Calculated properties

At the MACE-MPA-0 (machine-learned potential) level, RuNb2N3 (I4/mmm) (remark: doubtful: it relaxed to a cell whose proportions differ from the given one's by over 8%) shows a unit cell volume (Z = 2) of 128.2 Å³. At the PBE level, BaAg2As2 (barium silver arsenide) (I4/mmm, No. 139) shows a unit cell volume (10 atoms) of 241.2 Å³. According to r2SCAN, Ba2PtZnSb2 (Amm2) has a unit cell volume of 369.4 Å³ and a number of atoms in the cell of 12. At the HISS level, Ti2FeIr2CuGa2 (P-4m2, No. 115) shows a unit cell volume (Z = 1) of 107.4 Å³. At the r²SCAN+rVV10 level, RaZrS3 (radium zirconium sulfide) (Pnma, No. 62) shows a unit cell volume (Z = 4) of 510.4 Å³. According to r2SCAN, CuScSe2 (R3m) has a unit cell volume (hexagonal axes) of 256.0 Å³ and a number of formula units Z of 3. According to MEAM (force field), MnFe2CoNi8 intermetallic (P4/mmm, No. 123) has a unit cell volume of 134.9 Å³ and a number of formula units Z of 1. According to r2SCAN, Ca2Ag3Au5P4 (Pm) has a unit cell volume of 265.7 Å³ and a number of formula units Z of 1. According to MACE-MPA-0 (machine-learned potential), Sc2InGa2N5 (scandium indium gallium nitride) (R3m, No. 160) has a unit cell volume (hexagonal axes, 30 atoms) of 332.4 Å³. At the optB88-vdW level, ZnAlGaSe2STe (P1, No. 1) shows a unit cell volume of 178.3 Å³ and a number of formula units Z of 1. According to PBEsol, In3GaP2Sb2 (C2, No. 5) has a unit cell volume (16 atoms) of 448.9 Å³. At the optPBE-vdW level, InGeTe (C2/m, No. 12) shows a unit cell volume of 397.7 Å³ and a number of atoms in the cell of 12. At the PBEsol level, HfTi3Si3Ge (Pm, No. 6) shows a unit cell volume of 123.4 Å³ and a number of formula units Z of 1. At the r²SCANh level, CsYO2 (P63/mmc) shows a unit cell volume (8 atoms) of 147.0 Å³. According to r2SCAN, L21 TmPd2Sn has a unit cell volume of 299.0 Å³, a number of atoms in the cell of 16 and a volume per atom of 18.69 Å³. At the r2SCAN level, Ag4InSn intermetallic (F-43m, No. 216) shows a unit cell volume (24 atoms) of 484.8 Å³. At the r2SCAN level, La3TiAs5 (P63/mcm) shows a unit cell volume (18 atoms) of 420.7 Å³ and a volume per atom of 23.37 Å³. According to r2SCAN, BaSrZr2O6 (barium strontium zirconium oxide) (Amm2, No. 38) (remark: doubtful: this method may have relaxed the cell to another structure than the given one) has a unit cell volume of 291.7 Å³, a number of atoms in the cell of 20 and a volume per atom of 14.59 Å³. At the AM05 level, CoAu5 intermetallic (Cmmm, No. 65) (remark: not the ground state; doubtful: it relaxed to a cell whose proportions differ from the given one's by over 8%) shows a unit cell volume (12 atoms) of 195.2 Å³. According to SCAN+rVV10, BaGaAlS4 (barium gallium aluminum sulfide) (P4/nbm, No. 125) has a unit cell volume (Z = 2) of 354.5 Å³. At the r2SCAN level, Ca3PdN (Pm-3m) shows a unit cell volume of 108.8 Å³ and a number of formula units Z of 1. At the PBEsol level, NaV2S4 (C2/m) shows a unit cell volume (14 atoms) of 250.7 Å³. According to PBEsol, Y5Pd4In (P4/mmm) has a unit cell volume (10 atoms) of 217.1 Å³ and a volume per atom of 21.71 Å³. At the r2SCAN level, ScNi3CuH4 (scandium nickel copper hydride) (Cm, No. 8) shows a unit cell volume (18 atoms) of 146.0 Å³ and a volume per atom of 8.110 Å³. At the MEAM (force field) level, Fe3CoNi6 intermetallic (P21/m, No. 11) shows a unit cell volume of 226.6 Å³ and a number of formula units Z of 2. According to r²SCAN+U, LiCr2VO6 (R3) has a unit cell volume (hexagonal axes, 30 atoms) of 288.0 Å³. At the HISS level, PbZnCd2Se2Te2 (Cm, No. 8) shows a unit cell volume (16 atoms) of 495.3 Å³. According to PBEsol, Ge2Bi2Te5 (Cm, No. 8) has a unit cell volume of 560.5 Å³ and a number of formula units Z of 2. According to rev-vdW-DF2, WHfS2Se2 (P3m1) has a unit cell volume (6 atoms) of 127.8 Å³. At the optPBE-vdW level, Al2In intermetallic (C2/m, No. 12) shows a unit cell volume of 127.2 Å³ and a number of formula units Z of 2. According to PET-OMat-S (machine-learned potential), Fe4Pt4Ni intermetallic (I4/mmm, No. 139) has a unit cell volume (Z = 2) of 246.9 Å³. According to TM, Sc4YAlN6 (scandium yttrium aluminum nitride) (Amm2, No. 38) has a unit cell volume (Z = 2) of 278.3 Å³ and a volume per atom of 11.59 Å³.